First-principles data

Formula	Symmetry	System	Functional	Remark	Result
Mg3H5F	P2/m	-	r²SCAN shifted to the HSE06 gap	-	long-wavelength refractive index 1.74; ion-clamped dielectric constant 3.03; refractive index at 589 nm 1.78; long-wavelength Δn 0.051; birefringence (λ = 589 nm) 0.056; reciprocal dispersive power 29
TiV2Mo6	P-31m	-	revTPSS	-	volume 14.9 Å^3/atom
C20H14F4I2N2O4	P-1	-	r²SCAN+rVV10	-	Vzz(N) -8.78 ×10²¹ V/m²; electric field gradient asymmetry η at the nitrogen nucleus 0.35; unsigned quadrupole coupling constant (QCC) of N 4.34 MHz; highest-frequency N NQR line 3.64 MHz; Vzz(I) 133 ×10²¹ V/m²; electric field gradient asymmetry η at the iodine nucleus 0.07
Lu2BaO4	Pnma, no. 62	temperature: 600 K	r2SCAN	-	median mean free path of heat-carrying phonons 19 nm; median heat-carrier speed 2.5 km s⁻¹; median relaxation time τ of the heat carriers 6.4 ps
BaI2O6	C2/c, no. 15	-	r2SCAN	-	conduction-band effective mass 1.00 m_0
Ho2ZnS2O14Te2	P-1, no. 2	-	r2SCAN	4f levels left out	ΔE_hull 0.0 meV atom⁻¹; crystallographic density Dx 5.52 g/cc; heat of formation with spin-orbit effects included -2.083 eV/atom
Ta5Si3(110)/TeO2(110) interface	-	-	r²SCAN+rVV10	-	shortest interatomic distance across the interface 1.76 Å; interface dipole -0.23 eV
Mn5Sn(PO4)6	P1	-	r²SCAN+U shifted to the HSE06 gap	-	calculated excess of the optical onset over the energy gap 0.47 eV; direct optical absorption onset E_onset at 10 μm⁻¹ 2.70 eV; absorption coefficient at 589 nm from direct transitions 0.00 per μm; ideal solar cell efficiency for a 0.5 μm thick absorber with direct absorption only 11.3 %